Computed values

Q: What does r2SCAN+rVV10 give for C14H10N2O4PtS4 (P-1)?
A: The E above hull is 223 meV/atom, the cohesive energy per atom is 5.11 eV per atom, the density is 2.51 g/cm3 and the ΔHf (incl. SOC) is -0.233 eV per atom.

Task: estimate the DFT-r2SCAN result for La3PtAg2 (Cmmm).
Answer: calculated energy band gap 0.0 eV

Task: estimate the optB88-vdW result for r-BS (R-3m).
Answer: V/N 14 Å^3/atom

Q: What does r2SCAN+rVV10 give for C18H22MgO14 (P-1)?
A: The hole band mass in a direction inclined at 4° to [100] is 2.7 m0 and the hole effective mass at 4° from the normal to the ac plane is 10 m0.

Task: estimate the r2SCAN + spin-orbit coupling result for holes in Cu2ZnSiTeS3 (Cm) (remark: The undoped crystal's own electrons and holes change the coefficient by 10 μV/K or more up to 10¹⁸ per cm³ at 900 K, and the second set's often at heavier doping and lower temperature too. Those values hang on the gap, and on giving electrons and holes the same relaxation time. r2SCAN usually makes a gap too narrow. HSE06 gives these bands a gap of 1.84 eV).
Answer: thermopower at 900 K for a doping level of 1e+18 cm⁻³ 710 uV/K, thermopower at 900 K for a doping level of 1e+19 cm⁻³ 542 uV/K, thermopower at 900 K for a doping level of 1e+20 cm⁻³ 344 uV/K and thermopower at 900 K for a doping level of 1e+21 cm⁻³ 152 uV/K

Task: estimate the DFT-r2SCAN result for Ba3TeO6 (P2_1/c).
Answer: elastic stiffness constant C46 10.2 GPa

Task: estimate the HSE06 + spin-orbit coupling result for the GeSn (Sn content 12.5%)/GaAs interface, (110) orientation, at the in-plane lattice constant of AlAs0.8125Sb0.1875 (remark: this method failed a lab check: barrier for electrons).
Answer: conduction band offset (GaAs relative to Ge0.875Sn0.125) 0.034 eV

Task: estimate the DFT (LDA) result for As2S2Te (I4/mmm) (remark: doubtful: it includes the strain energy of another functional's geometry).
Answer: ΔHf 0.1 eV per atom

Q: What does r2SCAN+rVV10 give for GaN(10−10) with a RuAl(110) overlayer?
A: The interfacial spacing d is 2.02 Å.

Q: What does DFT-r2SCAN give for Mg5Pd6Pt (Immm)?
A: The density of states at the Fermi level is 0.26 per eV per atom.

Task: estimate the DFT-r2SCAN result for PdRh5Te8 (F-43m).
Answer: K0 96 GPa

Task: estimate the r2SCAN+U result for layered LiFe(SO4)(OH).
Answer: Vzz at the Li nucleus -0.079 ×10²¹ V/m², EFG asymmetry parameter η at the Li site 0.64, Li NQCC (absolute value) 0.076 MHz, position of the highest-frequency peak in the lithium NQR spectrum 0.041 MHz, Vzz at the Fe nucleus 15.1 ×10²¹ V/m² and EFG asymmetry parameter η at the Fe site 0.51

Q: What does r2SCAN+rVV10 give for ZrSeS (Pmn2_1)?
A: The ΔHf is -1.7 eV per atom.

Task: estimate the r2SCAN+rVV10 with HSE06 band edges result for a Re_W center in ordered W0.5Mo0.5S2 (Amm2) (in the growth that favours it most).
Answer: formation energy (charge +1, Fermi level at VBM) -0.08 eV, formation energy (charge 0, Fermi level at VBM) 1.06 eV and formation energy (charge -1, Fermi level at VBM) 2.57 eV

Task: estimate the DFT-r2SCAN result for BaLa(BO3)2 (C2/c).
Answer: K0 74 GPa

Q: What does HSE06 with spin-orbit coupling give for BaAu2SiSe4 (I222)?
A: The minimum direct gap minus fundamental gap from HSE06 with spin-orbit coupling is 0.19 eV and the HSE06 energy gap without minus with spin-orbit interaction is 0.04 eV.

Q: What does r2SCAN + spin-orbit coupling give for electrons in SrZn2O3 (Immm)?
A: The thermopower at 600 K for a doping level of 1e+18 cm⁻³ is -432 uV/K, the thermopower at 600 K for a doping level of 1e+19 cm⁻³ is -239 uV/K and the thermopower at 600 K for a doping level of 1e+20 cm⁻³ is -85 uV/K.

Task: estimate the sX-LDA result for PtSiS3 (C2/m).
Answer: calculated energy band gap 2.4 eV

Q: What does DFT-r2SCAN give for Ca2MgRh2Sn3 (Cm)?
A: The shear modulus G is 34.8 GPa, the modulus of elasticity is 89.5 GPa, the Poisson's coefficient ν is 0.29, the density is 6.25 g/cm3, the hydrostatic bulk modulus is 68.7 GPa and the universal anisotropy index (5G_V/GR + KV/KR − 6) is 0.61.

Task: estimate the DFT-r2SCAN result for BaAlGe (P6_3/mmc).
Answer: magnetic moment per atom 0.0 μB/atom

Q: What does DFT-r2SCAN give for CuSF (P-1)?
A: The Vzz at the S nucleus is 18.0 ×10²¹ V/m², the EFG asymmetry parameter η at the S site is 0.14, the S NQCC (absolute value) is 30.1 MHz, the position of the highest-frequency peak in the sulfur NQR spectrum is 15.1 MHz, the Vzz at the F nucleus is 11.1 ×10²¹ V/m² and the EFG asymmetry parameter η at the F site is 0.47.

Q: What does r2SCAN+rVV10 give for La3GeSb (Cmcm)?
A: The calculated Eg^SOC is 0.00 eV.

Task: estimate the DFT-r2SCAN result for LaYCo (P21/m).
Answer: real part of the relative permittivity at 633 nm -0.13 and Im(ε) at 633 nm 18

Task: estimate the DFT-PBEsol result for Ta3PtB4 (Pmmm).
Answer: K0 302 GPa

Q: What does DFT-PBEsol give for the Ta2CN(11-20) surface (P3m1) (4.8 Å film)?
A: The work function Φ is 4.0 eV.

Task: estimate the DFT-r2SCAN result for V3W2Mo (Cmmm).
Answer: width of the hyperbolic region 0.00 eV and absorptive part ε2 of the interband dielectric function averaged from 800 to 2500 nm 33

Task: estimate the r2SCAN+rVV10 result for Ba8Pd3Pt (R-3m) (remark: metallic, and in good metals electrons carry most of the heat).
Answer: Pugh's ratio B/G 2.20, longitudinal speed of sound 2.14 km/s, transverse acoustic velocity 1.14 km/s, mean sound speed 1.27 km/s, Debye temperature 107 K and lower limit of lattice thermal conductivity 0.20 W m-1 K-1

Task: estimate the DFT-r2SCAN result for Pt dissolved in Ni at 550 K.
Answer: intergranular segregation free energy -0.341 eV, E_seg,min -0.669 eV and excess volume per solute atom 5.934 Å3

Q: What does SevenNet-l3i5 (machine-learned potential) give for Ca2Ti2O5 (P4/mmm) (on the lattice of Sr2Ti2O5)?
A: The C44 is 33.31 GPa, the Poisson's ratio νH in the Hill approximation is 0.272, the polycrystalline P-wave velocity is 6.519 km/s, the transverse wave speed cT in a polycrystalline solid is 3.649 km/s and the Debye temperature derived from elastic moduli is 508.8 K.

Task: estimate the r2SCAN+U result for Sr2ScMoO6 (P21/c).
Answer: K0 161 GPa

Task: estimate the DFT-r2SCAN result for Mg16Al12S (R3m).
Answer: Vzz at the S nucleus -1.55 ×10²¹ V/m², EFG asymmetry parameter η at the S site 0.00, S NQCC (absolute value) 2.60 MHz and position of the highest-frequency peak in the sulfur NQR spectrum 1.30 MHz

Q: What does r2SCAN+rVV10 give for amorphous Ge45S55 (remark: a learned potential made the glass; its conductivities tend to be high)?
A: The Cahill-Pohl minimum thermal conductivity at 300 K is 0.45 W m-1 K-1, the Cahill-Pohl minimum thermal conductivity at high temperature is 0.46 W m-1 K-1, the longitudinal elastic wave speed is 3.27 km/s and the shear wave speed is 1.85 km/s.